Calculated properties

With GGA-PBEsol, we obtain for Nb₂TiC₂ (C2/c) a Debye temperature from elastic constants of 568.0 K.

With SevenNet-0 (machine-learned potential), we obtain for TiBaAs₂ (P6₃/mmc) (+1.2% biaxial strain parallel to (0001)) a lowest optical phonon frequency at Γ (imaginary shown as negative) of 50.89 cm⁻¹.

With r2SCAN meta-GGA, we obtain for Cr5Al2C3 (R-3m) a net magnetization of 0.00 Bohr magnetons per atom.

Calculations on URa₂O₃N (Immm) with r2SCAN meta-GGA yield a minimum uranium–nitrogen bond distance d_min of 2.17 Å, a minimum uranium–oxygen bond distance d_min of 2.19 Å and a minimum radium–oxygen bond distance d_min of 2.76 Å.

Calculations on 6H-ZnSe (P6₃mc) with r²SCAN + spin-orbit coupling yield an undoped electrical conductivity over relaxation time at 900 K of 7.8e-05 ×10¹⁸ per Ω m s.

With r²SCAN with HSE06 band edges, we obtain for N vacancy in Ba2VN3 (Cmce) (site 8f at 0 0.1 0.37) (remark: further charges may be stable) a charge-state transition level (2+/+) referenced to the VBM of 0.95 eV, a charge-state transition level (2+/+) under the CBM of 1.45 eV, a charge-state transition level (+/0) referenced to the VBM of 2.38 eV and a charge-state transition level (+/0) under the CBM of 0.02 eV.

With r²SCAN+U+rVV10, we obtain for VLiRb₂I₆ (C2/m) a mean atoms-in-molecules (AIM) basin volume for Rb of 30.2 Å³, a mean atoms-in-molecules (AIM) basin volume for Li of 4.2 Å³, a mean atoms-in-molecules (AIM) basin volume for V of 11.7 Å³ and a mean atoms-in-molecules (AIM) basin volume for I of 48.6 Å³.

Calculations on a largely disordered BeIr/a-ZrO₂ gate stack, with 2 interfacial O atoms per nm² with r2SCAN meta-GGA (remark: a learned potential made the glass; this method failed its lab check) yield a gate electrode EWF of 4.252 eV.